Calculated properties

| compound | space group | method | result |
|---|---|---|---|
| Ru$_5$Mg$_4$P$_2$ | No. 55 | r2SCAN | Ru 4d PDOS per atom integrated over occupied states 7.7; centroid of the occupied Ru 4d PDOS (E$_F$ = 0) -2.17 eV; P 3p PDOS per atom integrated over occupied states 3.4; centroid of the occupied P 3p PDOS (E$_F$ = 0) -5.53 eV |
| disodium disilicate (Na$_2$Si$_2$O$_5$) | No. 14 | r2SCAN | bulk modulus B$_0$ 49 GPa |